Calculated properties

When ZrCo2Si2 in I4/mmm, No. 139 is calculated with r2SCAN (remark: without LO-TO splitting), the maximum zone-center phonon frequency (no LO-TO splitting) is 510 cm-1. When Ba2CaSi2O6 in R-3m, No. 166 is calculated with r2SCAN (remark: has imaginary modes; without LO-TO splitting), the maximum zone-center phonon frequency (no LO-TO splitting) is 949 cm-1. When BaAgGa3 in I-4m2 (on the lattice of BaMgGa3) is calculated with PBEsol (remark: without LO-TO splitting), the maximum zone-center phonon frequency (no LO-TO splitting) is 162 cm-1. We ran r2SCAN on CSi3 in P-6m2, No. 187 (+1.5% biaxial strain in the (0001) plane) (remark: without LO-TO splitting) and found that its maximum zone-center phonon frequency (no LO-TO splitting) is 752 cm-1. We ran LDA on CuAg in Fd-3m, No. 227 (remark: without LO-TO splitting) and found that its maximum zone-center phonon frequency (no LO-TO splitting) is 299 cm-1. We ran PBEsol on Sr3Se2Te in P-3m1, No. 164 (remark: without LO-TO splitting) and found that its maximum zone-center phonon frequency (no LO-TO splitting) is 175 cm-1. We ran HSE06 on Y2CuAgSn in Amm2, No. 38 (remark: without LO-TO splitting) and found that its maximum zone-center phonon frequency (no LO-TO splitting) is 182 cm-1. We ran r²SCAN+rVV10 on hexagonal BaBr2 in P-62m (remark: without LO-TO splitting) and found that its maximum zone-center phonon frequency (no LO-TO splitting) is 145 cm-1. When Al2In4SbPAs4 in Cm is calculated with MACE-MPA-0 (machine-learned potential) (remark: without LO-TO splitting), the maximum zone-center phonon frequency (no LO-TO splitting) is 378 cm-1. We ran r2SCAN on Cu2CdHfSe2Te2 in Fmm2, No. 42 (+1% biaxial strain in the (001) plane, other dimensions held) (remark: without LO-TO splitting) and found that its maximum zone-center phonon frequency (no LO-TO splitting) is 223 cm-1. When HfSn2S6 in C2/m, No. 12 is calculated with MACE-MPA-0+D3(BJ) (machine-learned potential) (remark: without LO-TO splitting), the maximum zone-center phonon frequency (no LO-TO splitting) is 336 cm-1. We ran MACE-MPA-0 (machine-learned potential) on Pt2RhCo4Ni in P4/mmm (remark: without LO-TO splitting) and found that its maximum zone-center phonon frequency (no LO-TO splitting) is 228 cm-1.